According to r²SCAN+rVV10 shifted to the HSE06 gap, Bi2Te2Se [P21/m] has a computed absorption onset relative to the band gap of 0.41 eV, a direct-transition absorption coefficient α(589 nm) of 56 per μm and an ideal solar conversion efficiency of a 0.5 micron thick PV cell without phonon-assisted absorption of 14.4 %.